Calculated properties

| formula | symmetry | system | experiment | theory | result |
|---|---|---|---|---|---|
| AgZnAl2 | C2/m | - | - | r2SCAN | distance to the convex hull 43 meV/atom; cohesive energy (E$_{coh}$) 2.87 eV atom⁻¹; electronic DOS g(E$_{F}$) 0.29 per eV per atom; bare linear specific-heat coefficient γ$_{b}$ 2.68 mJ/(mol K²); volumetric mass density 5.92 g/cm^3 |
| chalcopyrite cadmium germanium phosphide (CdGeP2) | I-42d | - | linear thermal expansion coefficient = 3.2 10⁻⁶/K (300 K), standard entropy = 135.6 J/(mol K) | PET-OMAD-S (machine-learned potential) | coefficient of linear expansion at room temperature averaged over the three principal axes 5.107 10⁻⁶/K; mode-averaged Grüneisen parameter at room temperature 0.653; heat capacity at room temperature under constant pressure 89.64 J/(mol K); entropy at 298.15 K 123.16 J/(mol K) |
| nickel monoaluminide (NiAl) | R-3m | - | - | PBEsol+DMFT | Sommerfeld coefficient γ 2.014 mJ/(mol K²) |
| WCo2Ni | I-4m2 | (100) surface, 5.3 Å film | - | PBEsol+DMFT | Sommerfeld coefficient γ 55.52 mJ/(mol K²) |